Computed values

trigonal IrLaO6Sb (space group #149); DFT-PBEsol; DOS near EF (about ±0.4 eV): 0.482 states/eV per atom; spin polarization near the Fermi level: -39.40 %; maximum atom-resolved spin moment: 0.619 Bohr magnetons
orthorhombic AlIn2N3 (space group #36); an optimally tuned hybrid with spin-orbit coupling; calculated band-gap energy: 2.25 eV
monoclinic C3N3Cl3 (2,4,6-trichloro-1,3,5-triazine) (space group #15); r²SCAN+rVV10; energy above the convex hull: 103 meV atom⁻¹; energy of cohesion: 4.65 eV/atom; crystal density: 2.05 g cm⁻³
tetragonal As2CdLi2Mg (space group #115); rMGGAC; CBM effective mass: 0.31 m_0
β-silicon nitride, magnesium–oxygen defect pair (Mg_Si–O_N); DFT-HSE06 (remark: the host may rearrange around Mg_Si–O_N(-3); shallow levels aren't counted); lowest stable net charge: -3 e
CoSi2(111) contact to Si(111) in the type-A epitaxial orientation, with carbon substituted for silicon at the interface, 1.95×10¹⁴ cm⁻²; DFT-HSE06 (remark: another sort of site lies lower; a lone dopant may differ; an idealized interface; the same calculation in r2SCAN failed its lab check); ΔΦBn (doped − undoped): 0.00 eV
orthorhombic Ge2Si2TaW (space group #65); DFT-r2SCAN; dimensionless electron–phonon coupling λel-ph: 0.233; electronic MFP λe (T = 300 K): 14.28 nm
monoclinic Ag2BaGeS3Se (space group #8); r²SCAN+SOC (remark: The undoped crystal's own electrons and holes change the coefficient by 10 μV/K or more up to 10¹⁸ per cm³ at 900 K, and the second set's often at heavier doping and lower temperature too. Those values hang on the gap, and on giving electrons and holes the same relaxation time. r2SCAN usually makes a gap too narrow. HSE06 gives these bands a gap of 1.44 eV); undoped conductivity σ divided by scattering time τ at 600 K: 0.00068 ×10¹⁸ per Ω m s; undoped conductivity σ divided by scattering time τ at 900 K: 0.019 ×10¹⁸ per Ω m s
Zr3PN6 (space group Cmc21); DFT-r2SCAN; abs. cross section per particle volume (small sphere in water, 400–700 nm): 5.5 μm²/μm³; abs. cross section per particle volume (small sphere in water, 700–1350 nm): 9.5 μm²/μm³
tetragonal AgFeZn (space group #129); DFT-r2SCAN; d ln M/d ln V: 0.54; modulus of hydrostatic compression: 116 GPa
monoclinic Mo2Se6W (space group #8); r²SCAN+D3(BJ); average volume per atom: 20.5 Å3/atom
monoclinic NbSSe7W3 (space group #8); r²SCAN+D3(BJ); E_form: -0.74 eV/atom
tetragonal CoSc2 (space group #139); DFT-r2SCAN; site-projected magnetic moment of Sc: -0.10 Bohr magnetons; site-projected magnetic moment of Co: 1.41 Bohr magnetons
orthorhombic Al2Ca5P6 (space group #55), at 300 kelvin; DFT-r2SCAN; lattice thermal conductivity along the a axis: 4.0 W m-1 K-1; lattice thermal conductivity along the b axis: 3.3 W m-1 K-1; κL,c: 6.0 W m-1 K-1
trigonal Br6KPaRb (space group #163); DFT-HSE06; calculated band-gap energy: 3.41 eV
tetragonal Ag3LiPd2 (space group #123); r²SCAN+rVV10; magnetization M: 0.00 μ_B/atom
rhombohedral ordered In1.5Al0.5O3 (space group #148), interstitial tantalum; the study of a defect (r²SCAN, against HSE06's band edges); formation energy of the defect with the Fermi level at mid-gap, under growth conditions that favour it: 2.00 eV; midgap interstitial formation energy E_form relative to the elemental phase: -1.50 eV
rhombohedral O6ScY3 (space group #148), substitutional magnesium on the scandium site, on the 3a site, fractional coordinates 0, 0, 0; r²SCAN with HSE06 band edges; ZPL energy for electron capture by the 0 charge state: 5.16 eV; structural relaxation energy after a defect of charge 0 captures an electron: 1.13 eV; ⟨ħω⟩ (e⁻ capture, initial q = 0): 56 meV; lower bound on the Huang–Rhys factor S for electron capture in charge state 0: 20.4; classical barrier for nonradiative electron capture in the 0 charge state: 3.58 eV; luminescence peak if a centre of charge 0 captures an electron radiatively: 4.03 eV
rhombohedral ordered Cd0.8Mg0.2Se (space group #166); SevenNet-l3i5 (machine-learned potential) (remark: without LO-TO splitting); highest Γ-point phonon frequency: 228 1/cm
monoclinic Ca(BF4)2 (calcium tetrafluoroborate) (space group #15); DFT-HSE06; calculated Eg (direct): 10.65 eV; calculated electronic band gap Eg with SOC included: 10.65 eV
monoclinic Li2PbS2Se2Sn (space group #3), (001) biaxial strain, ε = +1.5%; DFT-HSE06; longest S bond length in the first coordination shell: 2.502 Å; out-of-plane strain ε⊥ for the (001) orientation: -1.146 %
triclinic Y2Te3 (yttrium sesquitelluride) (space group #2); r²SCAN+rVV10; average volume per atom: 35.0 Å3/atom
C14H26CoO6 (space group P-1); r²SCAN+rVV10; E(VB) − E(VB−1) in the spin channel of the valence-band maximum: 0.26 eV; magnitude of the VBM offset between spin channels: 0.37 eV
interface between Mg(0001) and WC-terminated ζ-Fe2N-type W2C(110); r²SCAN+rVV10; ideal work of separation: 2.80 J/m²; metal–substrate work of adhesion Wa (not exceeding 2σ_metal): 1.33 J/m²; wetting angle: 0 degrees; interface spacing: 1.63 Å
orthorhombic Al3Ca4Si (space group #25); DFT-r2SCAN; unscreened Drude plasma frequency ħω_p: 3.18 eV; unscreened plasma energy (minimum over polarisation directions): 2.07 eV; lowest volume plasmon energy Ep: 11.91 eV; −Re(ε)/Im(ε) at a wavelength of 633 nm: 0.23; solar absorptance αs (opaque): 50 %; visible transmittance T_vis at a film thickness of 10 nm: 36 %
ErCu2PuO2S2 (space group P4mm); DFT-r2SCAN; E_form: -2.15 eV/atom
baddeleyite (zirconium dioxide), substitutional nitrogen on the oxygen site, 4e Wyckoff site, (x, y, z) = (0.43, 0.17, 0.66); DFT-HSE06 (remark: further charges may be stable); ZPL energy for electron capture by the 0 charge state: 3.20 eV; structural relaxation energy after a defect of charge 0 captures an electron: 1.28 eV; ⟨ħω⟩ (e⁻ capture, initial q = 0): 54 meV; lower bound on the Huang–Rhys factor S for electron capture in charge state 0: 23.4; classical barrier for nonradiative electron capture in the 0 charge state: 0.72 eV; luminescence peak if a centre of charge 0 captures an electron radiatively: 1.92 eV
Ba2TiSe4 (space group P21/m), at 300 K; r²SCAN+rVV10; lattice thermal conductivity along the a axis: 0.76 W m-1 K-1; lattice thermal conductivity along the b axis: 0.79 W m-1 K-1; κL,c: 0.96 W m-1 K-1
tetragonal BaGaRuZn2 (space group #123); DFT-r2SCAN; interband imaginary permittivity ε″ at 0.5 eV: 8.2; interband imaginary permittivity ε″ at 0.75 eV: 8.0; interband imaginary permittivity ε″ at 1 eV: 6.5; interband imaginary permittivity ε″ at 1.25 eV: 4.6; interband imaginary permittivity ε″ at 1.5 eV: 4.3; interband imaginary permittivity ε″ at 2 eV: 8.4
SrCaCu(PO4)2 (space group P-1), (01-1) surface, ending in O over O and CuO2, from the bulk band edges; DFT-r2SCAN; surface electron affinity (EA): 4.45 eV
(11-20) D019 lanthanum trialuminide surface; DFT-r2SCAN; WF: 3.46 eV
hexagonal BGeTa2 (space group #194); DFT-r2SCAN; average Bader volume of Ta: 13.6 Å3; average Bader volume of Ge: 19.4 Å3; average Bader volume of B: 12.2 Å3